At the MACE-MPA-0+D3(BJ) (machine-learned potential) level, Ba2MgO3 (Immm) shows a lowest q = 0 optical phonon frequency ν_opt (minus sign if imaginary) of -219.9 1/cm.